RuAl2Si [R3m] / DFT (r2SCAN) / unit cell volume (hexagonal axes) 181.9 Å³ / number of atoms in the cell 12 / volume per atom 15.16 Å³
La3GaO6 [Cmc21] / DFT (r2SCAN) / unit cell volume (Z = 4) 631.6 Å³
Nb4N5 [I4/m] / DFT (PBEsol) / unit cell volume (18 atoms) 198.6 Å³
GeBiSbSe4 [I-4m2] / DFT (PBE) / unit cell volume 383.5 Å³ / number of atoms in the cell 14
Y2HgI2 [R-3m] / r²SCAN+rVV10 / unit cell volume (hexagonal axes, 15 atoms) 493.0 Å³
Mo3Cu [Cmmm] / DFT-LDA / unit cell volume (Z = 2) 113.0 Å³
Rb6RaI8 [Fm-3m] / r²SCAN+rVV10 / unit cell volume (60 atoms) 3128 Å³
MgCu4Ag [F-43m] / DFT (r2SCAN) / unit cell volume (Z = 4) 328.6 Å³ / volume per atom 13.69 Å³